{"formula": "LiNbO3-type ZnGeO3", "sg": "R3c", "xc": "HSE06", "unit cell volume (hexagonal axes, Z = 6) [Å³]": 283.8, "volume per atom [Å³]": 9.460}
{"formula": "t-hafnium(IV) oxide", "xc": "r²SCAN", "unit cell volume [Å³]": 66.54, "number of atoms in the cell": 6, "volume per atom [Å³]": 11.09}
{"formula": "monoclinic palladium(II) selenite", "sg": "P21/m", "xc": "rVV10", "unit cell volume (Z = 2) [Å³]": 154.2}
{"formula": "rhombohedral Ba5Nb4MnO15", "sg": "R-3m", "xc": "PBE+U", "unit cell volume (hexagonal axes, Z = 3) [Å³]": 1080, "volume per atom [Å³]": 14.40}